First-principles data

EAM (force field) gives MoPd$_{2}$Pt$_{2}$ [C2/m, #12] a conventional cell volume (Z = 2) of 151.6 Å³ and a volume per atom of 15.16 Å³. r²SCAN predicts that Hf6PdCu [I4/mmm] has a conventional cell volume of 315.8 Å³ and a number of atoms in the cell of 16. r²SCAN gives LiTiSe2 [R-3m] a conventional cell volume (hexagonal axes, 12 atoms) of 226.6 Å³ and a volume per atom of 18.88 Å³. MACE-MPA-0+D3(BJ) (machine-learned potential) gives GeO$_{8}$Ti$_{2}$Zr [Cmm2, #35] a conventional cell volume (Z = 2) of 261.4 Å³. GGA-PBEsol gives CaPb$_{2}$Ti$_{2}$ [P4/nmm, #129] a conventional cell volume of 251.7 Å³ and a number of atoms in the cell of 10. DFT-LDA gives Ga$_{3}$NP$_{2}$ [Cmc2$_{1}$, #36] a conventional cell volume (24 atoms) of 394.4 Å³. EAM (force field) gives TaCu [P-6m2] a conventional cell volume of 28.62 Å³ and a number of formula units Z of 1. PET-OMAD-S (machine-learned potential) predicts that SbY$_{2}$Zn [Amm2, #38] has a conventional cell volume (8 atoms) of 196.5 Å³. DFT-LDA predicts that GaSe [I4/mmm, #139] has a conventional cell volume (Z = 4) of 155.1 Å³. r²SCAN+rVV10 predicts that HfO$_{4}$Pb$_{2}$ [P4$_{2}$/mbc, #135] has a conventional cell volume of 494.4 Å³, a number of atoms in the cell of 28 and a volume per atom of 17.66 Å³. r²SCAN predicts that Ga$_{6}$InNP$_{3}$Sb$_{3}$ [Cm, #8] has a conventional cell volume of 634.8 Å³ and a number of atoms in the cell of 28. DFT-LDA predicts that AgMo$_{3}$ [P4/mmm, #123] has a conventional cell volume (4 atoms) of 61.48 Å³ and a volume per atom of 15.37 Å³. GGA-PBE predicts that Co$_{3}$FeMnPt$_{3}$ [Pmmm, #47] (remark: doubtful) has a conventional cell volume (8 atoms) of 106.5 Å³. r²SCAN gives As$_{2}$La$_{3}$N$_{4}$Ta$_{2}$ [I4/mmm, #139] a conventional cell volume (Z = 2) of 392.0 Å³ and a volume per atom of 17.82 Å³. HSE predicts that CdPbSn$_{2}$Te$_{4}$ [P2/m, #10] has a conventional cell volume (8 atoms) of 253.7 Å³. WC gives SrCuRhSb2 [P4/nmm] a conventional cell volume (Z = 2) of 222.8 Å³.